{"compound": "LaRhSb", "space_group": "P-62m", "method": "MACE-MPA-0 (machine-learned potential)", "volume of the conventional unit cell (Z = 3) [Å³]": 209.6}
{"compound": "ZrGeO4", "space_group": "Cmmm", "method": "PBEsol", "conventional cell volume (Z = 2) [Å³]": 133.5}
{"compound": "C14H4Te12", "space_group": "P-1", "method": "r²SCAN+D3(BJ)", "unit-cell volume [Å³]": 626.2, "number of atoms in the cell": 30}
{"compound": "TiZrSe4", "space_group": "P-6m2", "method": "PBE+D3(BJ)", "unit cell volume [Å³]": 136.7, "number of formula units Z": 1, "volume per atom [Å³]": 22.78}
{"compound": "CsZnInP2", "space_group": "C2/m", "method": "r2SCAN", "unit-cell volume [Å³]": 569.5, "number of atoms in the cell": 20}
{"compound": "BeCdP₄Sn₂", "space_group": "I4̄", "method": "PET-OMAD-S (machine-learned potential)", "volume of the conventional unit cell [Å³]": 353.7, "number of formula units Z": 2}
{"compound": "wurtzite GeSi", "method": "PBE", "unit-cell volume [Å³]": 88.40, "number of formula units Z": 2}
{"compound": "AlLiO₆Ti₂", "space_group": "P4/mmm", "method": "r2SCAN", "cell volume V [Å³]": 108.9, "number of formula units Z": 1, "volume per atom [Å³]": 10.89}
{"compound": "ScAlGe", "space_group": "I4/mmm", "method": "r2SCAN", "volume of the unit cell (Z = 4) [Å³]": 214.4}
{"compound": "C₂In₄Ni", "space_group": "P2₁", "method": "r2SCAN", "cell volume V [Å³]": 761.3, "number of formula units Z": 4}
{"compound": "HgZn3S3Se", "space_group": "P3m1", "method": "WC", "unit cell volume [Å³]": 173.9, "number of formula units Z": 1}
{"compound": "Bi₂Sb₂Se₃Te₃", "space_group": "Pm", "method": "PBE+D3(BJ)", "unit cell volume (10 atoms) [Å³]": 299.6}
{"compound": "BeGeN₂", "space_group": "Pm", "method": "HSE06", "conventional cell volume (12 atoms) [Å³]": 109.4}
{"compound": "C14 Al₂Hf", "space_group": "P6₃/mmc", "method": "MS2", "volume of the conventional unit cell (Z = 4) [Å³]": 203.0, "volume per atom [Å³]": 16.92}
{"compound": "Ca4RhAu", "space_group": "C2/c", "method": "r2SCAN", "cell volume [Å³]": 679.2, "number of formula units Z": 4}
{"compound": "Na2Li2CaP2", "space_group": "R-3m", "method": "r²SCAN+rVV10", "unit cell volume (hexagonal axes, 21 atoms) [Å³]": 405.3}
{"compound": "orthorhombic ClO₄Tl", "space_group": "Pnma", "method": "MACE-MPA-0 (machine-learned potential)", "unit cell volume (Z = 4) [Å³]": 443.7, "volume per atom [Å³]": 18.49}
{"compound": "GaAl3PSb2As", "space_group": "Pm", "method": "PET-MAD-S 1.6 (machine-learned potential)", "unit cell volume [Å³]": 202.6, "number of atoms in the cell": 8}
{"compound": "Ba₃CaSe₄", "space_group": "P4/mmm", "method": "PBEsol", "cell volume [Å³]": 264.2, "number of formula units Z": 1}
{"compound": "La2CoCuSi4", "space_group": "Amm2", "method": "MACE-MPA-0 (machine-learned potential)", "volume of the unit cell [Å³]": 293.7, "number of formula units Z": 2}
{"compound": "CoMn₂O₆Te", "space_group": "R3", "method": "r²SCAN+U", "unit cell volume (hexagonal axes) [Å³]": 343.5, "number of atoms in the cell": 30}
{"compound": "AlCoLa₄", "space_group": "P2₁/m", "method": "r2SCAN", "volume of the conventional unit cell (12 atoms) [Å³]": 346.0}
{"compound": "LiMgNaSe₂", "space_group": "P3m1", "method": "PBEsol", "unit cell volume [Å³]": 110.3, "number of formula units Z": 1}
{"compound": "AuLiO₄Sr₂", "space_group": "P4/mmm", "method": "PBEsol", "cell volume V (Z = 1) [Å³]": 109.8}
{"compound": "As₂Li₂MgZn", "space_group": "P4̄m2", "method": "HSE06", "unit-cell volume [Å³]": 110.9, "number of atoms in the cell": 6}
{"compound": "Al₃GaO₆", "space_group": "R3", "method": "SevenNet-l3i5 (machine-learned potential)", "volume of the conventional unit cell (hexagonal axes, 30 atoms) [Å³]": 271.9, "volume per atom [Å³]": 9.064}
{"compound": "BGaNSb", "space_group": "Pmn2₁", "method": "r2SCAN", "cell volume V [Å³]": 118.7, "number of atoms in the cell": 8}
{"compound": "CTeZr₂", "space_group": "P6₃/mmc", "method": "r2SCAN", "unit cell volume (8 atoms) [Å³]": 145.9}
{"compound": "Ag3Sn", "space_group": "Fm-3m", "method": "PBEsol", "volume of the conventional unit cell (Z = 4) [Å³]": 293.4}
{"compound": "As₂O₂Se", "space_group": "I4/mmm", "method": "SCAN", "cell volume (10 atoms) [Å³]": 141.7, "volume per atom [Å³]": 14.17}
{"compound": "Al₆ScTi", "space_group": "P6̄m2", "method": "optB86b-vdW", "volume of the conventional unit cell (Z = 1) [Å³]": 131.4, "volume per atom [Å³]": 16.43}
{"compound": "MgSeSn₄Te₄", "space_group": "I4mm", "method": "PBE", "unit-cell volume (20 atoms) [Å³]": 617.5}